- AuAs in P-3m1: r²SCAN unit cell volume (4 atoms) 86.33 Å³, volume per atom 21.58 Å³
- K2RuO2F4 in C2/m: HSE06 (remark: doubtful: two programs disagree under PBEsol) unit cell volume (18 atoms) 275.6 Å³, volume per atom 15.31 Å³
- Y5W2O12 in C2/m: r²SCAN+rVV10 unit cell volume 498.6 Å³, number of atoms in the cell 38, volume per atom 13.12 Å³
- K₃Po₂Rb in #115: r²SCAN+D3(BJ)-ATM unit cell volume 295.9 Å³, number of formula units Z 1
- CSi₃ in #12: HSE06 unit cell volume 238.6 Å³, number of formula units Z 4, volume per atom 14.91 Å³
- AsRuTa in #216: LDA unit cell volume (Z = 4) 201.6 Å³
- Al₂CuYb in #166: r²SCAN unit cell volume (hexagonal axes) 638.3 Å³, number of formula units Z 9
- AuGaLi₂ in #216: SCAN unit cell volume (16 atoms) 227.4 Å³
- FNbP in #65: MACE-MPA-0 (machine-learned potential) (remark: doubtful: it relaxed to a cell whose proportions differ from the given one's by over 8%) unit cell volume (12 atoms) 199.0 Å³
- Ag₂InSn in #156: SevenNet-0 (machine-learned potential) unit cell volume 181.9 Å³, number of formula units Z 2
- Ni₁₀Se₄SiSn in #65: r²SCAN+rVV10 unit cell volume 468.0 Å³, number of formula units Z 2
- GaInN₄Sc₂ in #99: r²SCAN unit cell volume 90.90 Å³, number of atoms in the cell 8, volume per atom 11.36 Å³
- Cu₃InS₆ in #65: PBEsol unit cell volume (Z = 2) 355.5 Å³
- Hf5TaN6 in Amm2: PBE unit cell volume (24 atoms) 276.1 Å³, volume per atom 11.50 Å³
- La2Ir2Pt2P3 in I-4m2: r²SCAN unit cell volume (18 atoms) 329.6 Å³, volume per atom 18.31 Å³
- AgSc2AsSe2 in I-4m2: optB88-vdW unit cell volume (Z = 2) 338.1 Å³
- KRb2Ag3BiSb in R3m: optB88-vdW unit cell volume (hexagonal axes) 786.4 Å³, number of formula units Z 3, volume per atom 32.77 Å³
- tetragonal CsN3 in I4/mcm: r²SCAN unit cell volume (16 atoms) 349.2 Å³
- FeNiRh₄ in #6: MACE-MPA-0 (machine-learned potential) unit cell volume 80.73 Å³, number of atoms in the cell 6
- As₂Cu₃Mn₃Si in #189: r²SCAN unit cell volume 259.9 Å³, number of atoms in the cell 18
- GeHfO₈Ti₂ in #47: PET-MAD-S 1.6 (machine-learned potential) unit cell volume 128.9 Å³, number of formula units Z 1
- B₂F₂O₃Sr in #157: LDA unit cell volume 74.47 Å³, number of atoms in the cell 8
- Gd₃O₁₂Sc₃Te in #146: SOGGA11 (remark: doubtful: it relaxed to a cell whose proportions differ from the given one's by over 8%) unit cell volume (hexagonal axes, Z = 3) 787.3 Å³, volume per atom 13.81 Å³
- Ba₂P₂Pb in #115: LDA unit cell volume 157.1 Å³, number of atoms in the cell 5
- purple plague (Al₂Au) in #225: r²SCAN unit cell volume 217.1 Å³, number of atoms in the cell 12, volume per atom 18.09 Å³
- CaMg₂Mn₆P₆ in #164: r²SCAN+rVV10 unit cell volume (Z = 1) 270.5 Å³
- HfNiSi in Pnma: PBE unit cell volume (12 atoms) 176.6 Å³
- HgZn3Se3Te in P3m1: LDA unit cell volume 193.5 Å³, number of formula units Z 1, volume per atom 24.19 Å³
- Ge₂Mg₄NiPd in #187: PET-OMat-S (machine-learned potential) unit cell volume 139.6 Å³, number of atoms in the cell 8, volume per atom 17.45 Å³
- Mg₃Mn₃Se₄Te₂ in #156: PET-OMat-S (machine-learned potential) (remark: not the ground state) unit cell volume 343.0 Å³, number of atoms in the cell 12
- KO₈S₂Sc in #12: r²SCAN unit cell volume 355.2 Å³, number of atoms in the cell 24, volume per atom 14.80 Å³
- Pb₂Pd₃S₂ in #74: PBE unit cell volume (Z = 4) 609.3 Å³, volume per atom 21.76 Å³